First-principles data

Cd3Zn2SeTe4 (I-4m2) was studied in r2SCAN, where its volume of the unit cell equals 622.7 Å³, its number of atoms in the cell equals 20 and its volume per atom equals 31.14 Å³.
Within rVV10, WMoTe4 (P21/m) is found to have a volume of the unit cell of 323.0 Å³, a number of formula units Z of 2 and a volume per atom of 26.92 Å³.
TiMo5 (Cmmm) was studied in EAM (force field), where its volume of the unit cell equals 190.5 Å³ and its number of atoms in the cell equals 12.
Within LDA, InGaSb2 (Pm) is found to have a volume of the unit cell of 124.2 Å³ and a number of atoms in the cell of 4.